With DFT-HSE06, we obtain for Cu2TiSe3 [C2/m] a computed direct gap Eg^dir of 0.97 eV.